Computed values

crystal & symmetry & functional & vibrational contribution to the entropy at T = 298 K from DFT-PBEsol [J/(mol K)] & lowest phonon frequency at cell-doubling q-points (PBEsol, negative if imaginary) [cm^-1] & highest zone-centre vibrational frequency in PBEsol neglecting LO–TO splitting [cm^-1] & centroid of the PBEsol phonon density of states [cm^-1] & E$_{ZPE}$ from PBEsol phonons [meV/atom] & upper bound over lower bound of the lowest phononic bandgap from DFT-PBEsol (taken as 1 without a gap) \\
\hline
Al2 Ge2 Nd1 & No. 164 & PBEsol, harmonic & 160.5 & 56 & 298 & 183 & 34.0 & 1.26 \\
half-Heusler HoAuPb & - & PBEsol, harmonic & 138.0 & 50 & 126 & 96 & 17.9 & 1 \\